When a native nitrogen interstitial in Ba3P6O6N8 (#147) (in equilibrium with the phases into which the crystal would decompose) is calculated with r2SCAN with HSE06 band edges (remark: further charges may be stable), the formation energy with Fermi level at valence band top (charge +1) is 3.69 eV, the formation energy with Fermi level at valence band top (charge 0) is 5.60 eV, the formation energy with Fermi level at valence band top (charge -1) is 7.33 eV and the formation energy with Fermi level at valence band top (charge -2) is 9.29 eV.